Computed values

Formula	Space group	Case	observed	Method	Result
Pt<sub>2</sub>PN<sub>3</sub>	#4	-	-	PBEsol	calculated minimum direct band gap 0.566 eV
C<sub>44</sub>H<sub>24</sub>N<sub>4</sub>	#2	-	-	r2SCAN+rVV10	volume per atom 10.0 Å^3/atom
titanium platinum nickel silicide (Ti<sub>2</sub>PtNiSi<sub>2</sub>)	#160	+2.4% uniaxial strain along [11-20]	-	PBEsol	calculated energy gap 0.85 eV
Li<sub>4</sub>Ni<sub>2</sub>OF<sub>7</sub>	#8	-	-	r2SCAN+U	energy above hull (E<sub>hull</sub>) 81 meV atom⁻¹; theoretical density 3.44 g/cm³
ordered Ge<sub>0.5</sub>Si<sub>0.5</sub>	#4	-	Ge0.5Si0.5 (alloy, amorphous): optical gap = 1.45 eV (film, hydrogenated a-Si,Ge:H, about 50 at.% Ge, glow discharge, Tauc plot)	HSE06	calculated minimum direct energy gap 1.11 eV; calculated fundamental gap including spin–orbit effects 0.94 eV
copper indium gallium sulfide (Cu<sub>2</sub>InGaS<sub>4</sub>)	#82	-	-	r2SCANh	magnetic moment per atom 0.00 μB/atom
ruthenium tungsten oxide (RuWO<sub>4</sub>)	#65	-	-	PBEsol+DMFT	highest long-lived on-site d-electron moment in the paramagnetic (PM) phase 0.284 μ_B; maximum equal-time d-shell moment 1.341 μ_B; ratio of the quasiparticle effective mass to the band mass 1.346
intermetallic Sr<sub>3</sub>Au<sub>3</sub>In<sub>8</sub>	#71	-	-	r2SCAN	absorption cross section per particle volume (C<sub>abs</sub>/V) for a small sphere immersed in water, 400 to 700 nm 13 μm²/μm³; absorption cross section per particle volume (C<sub>abs</sub>/V) for a small sphere immersed in water, 700 to 1350 nm 4.2 μm²/μm³